Co4Ni5 (I4/mmm) / PBEsol+DMFT / electronic specific-heat coefficient γ: 212.31 mJ/(mol K²)
VCu3 (Fm-3m) / PBEsol+DMFT / electronic specific-heat coefficient γ: 11.164 mJ/(mol K²)
V3NbAl2N2 (P3m1) / PBEsol+DMFT / electronic specific-heat coefficient γ: 13.248 mJ/(mol K²)
V8N (P42/mnm) / PBEsol+DMFT / electronic specific-heat coefficient γ: 28.512 mJ/(mol K²)
Ta3TiC4 (I4/mmm) / PBEsol+DMFT / electronic specific-heat coefficient γ: 5.768 mJ/(mol K²)
HfNb11 (Cmmm) / PBEsol+DMFT / electronic specific-heat coefficient γ: 47.94 mJ/(mol K²)
Nb2Fe (I4/mmm) / PBEsol+DMFT / electronic specific-heat coefficient γ: 13.143 mJ/(mol K²)
SrIrNi (Imma), uniaxially strained by -1.6% along [100] / PBEsol+DMFT / electronic specific-heat coefficient γ: 7.056 mJ/(mol K²)
HfMoGa (I4mm) / PBEsol+DMFT / electronic specific-heat coefficient γ: 9.135 mJ/(mol K²)
Nb2BAs (P63/mmc) / PBEsol+DMFT / electronic specific-heat coefficient γ: 3.128 mJ/(mol K²)
Y6FeAs2 (P-62m) / PBEsol+DMFT / electronic specific-heat coefficient γ: 30.033 mJ/(mol K²)
LaRhPF (P4/nmm), (100) face, 5.8-Å-thick slab / PBEsol+DMFT / electronic specific-heat coefficient γ: 6.440 mJ/(mol K²)
Hf2VCN2 (Cm) / PBEsol+DMFT / electronic specific-heat coefficient γ: 14.556 mJ/(mol K²)
Pt4Ni5 (I4/mmm), biaxial ε_∥ = +0.8%, (001) plane / PBEsol+DMFT / electronic specific-heat coefficient γ: 77.985 mJ/(mol K²)
TiFeCoSi (F-43m), +0.75% biaxial strain in the (001) plane / PBEsol+DMFT / electronic specific-heat coefficient γ: 23.108 mJ/(mol K²)
WNi4 (I4/m) / PBEsol+DMFT / electronic specific-heat coefficient γ: 13.740 mJ/(mol K²)